Simulation summary

| crystal | space group | method | result |
|---|---|---|---|
| Fe15Rh | Pm-3m | DFT (r2SCAN) | energy of formation -0.04 eV/atom |
| Sr$_2$CoHfO$_6$ | P4/mmm | r2SCAN+U | reflectance (450 nm) 20 %; reflectance (550 nm) 26 %; reflectance (633 nm) 25 %; reflectance (650 nm) 25 % |
| Hf3Zn2In | P4/mmm | DFT (r2SCAN) | nearest neighbours (Hf–Zn) 2.85 Å; nearest neighbours (In–In) 3.05 Å |
| La$_4$SiPS$_2$ | P2/m | r2SCAN+rVV10 | absorption of a small sphere in water (400 to 700 nm) 13 μm²/μm³; absorption of a small sphere in water (700 to 1350 nm) 9.4 μm²/μm³ |